Calculated properties

At the PBEsol level, Ag2InF5 in Immm (remark: doubtful) shows an ε_∞ (isotropic average) of 3.230 and a polarization-averaged long-wavelength refractive index of 1.797.

At the PBEsol level, CuHg2ScSe4 in #82 (remark: doubtful) shows an ε_∞ (isotropic average) of 10.96 and a polarization-averaged long-wavelength refractive index of 3.311.

According to r2SCAN, NaLi2H3I2ClBr3 in #1 has an ε_∞ (isotropic average) of 2.708 and a polarization-averaged long-wavelength refractive index of 1.645.

At the r2SCAN level, CsMgAgO2 in #67 shows an ε_∞ (isotropic average) of 3.807 and a polarization-averaged long-wavelength refractive index of 1.951.

According to r2SCAN, SiO2 in #122 has an ε_∞ (isotropic average) of 2.151, a polarization-averaged long-wavelength refractive index of 1.466 and a refractive index difference n_e − n_o of 0.003. Experiment gives SiO2 (amorphous) an electronic permittivity of 2.15 (high-frequency dielectric constant). Experiment gives SiO2 (quartz, P3121) a refractive index of 1.54 (rounded) and a size of the birefringence of 0.009 (approximate value).

At the PBEsol level, Rb2AcYTeS3 in Pm shows an ε_∞ (isotropic average) of 5.247 and a polarization-averaged long-wavelength refractive index of 2.291.

At the PBEsol level, BaLuO6Br in P312 (at 3 GPa) (remark: doubtful) shows an ε_∞ (isotropic average) of 4.146 and a polarization-averaged long-wavelength refractive index of 2.036.

According to r2SCAN+D3(BJ)-ATM, BaCdF4 in #36 has an ε_∞ (isotropic average) of 2.375 and a polarization-averaged long-wavelength refractive index of 1.541.

At the AK13 level, BiSbV2O8 in #3 shows an ε_∞ (isotropic average) of 4.148 and a polarization-averaged long-wavelength refractive index of 2.037.

At the r2SCAN+D3(BJ)-ATM level, LiLuSiCO6 in R3 shows an ε_∞ (isotropic average) of 2.990, a polarization-averaged long-wavelength refractive index of 1.729 and a refractive index difference n_e − n_o of -0.133.

According to r2SCAN+D3(BJ), KInSiGeO6 in #5 has an ε_∞ (isotropic average) of 3.088 and a polarization-averaged long-wavelength refractive index of 1.757.

At the PBEsol level, MgTl2SiSe4 in #121 (+2% isotropic strain within the (001) plane) (remark: doubtful) shows an ε_∞ (isotropic average) of 8.981 and a polarization-averaged long-wavelength refractive index of 2.997.

At the HLE16 level, half-Heusler HfCoBi (remark: doubtful) shows an ε_∞ (isotropic average) of 22.49 and a polarization-averaged long-wavelength refractive index of 4.742.

At the r2SCAN level, InAl3Sb4 in #121 (+2% isotropic strain within the (100) plane) (remark: doubtful) shows an ε_∞ (isotropic average) of 11.38 and a polarization-averaged long-wavelength refractive index of 3.373.

At the GAM level, Cs4RbAgO2Te in #123 (remark: doubtful) shows an ε_∞ (isotropic average) of 3.700 and a polarization-averaged long-wavelength refractive index of 1.923.